Calculated properties

Q: What does r2SCAN give for La5PdAg2 intermetallic (#55)?
A: The electronic density of states at the Fermi level N(EF) is 1.10 per eV per atom.

Q: What does r²SCAN+rVV10 give for SnTe5 (C2/m)?
A: The electronic density of states at the Fermi level N(EF) is 0.21 per eV per atom.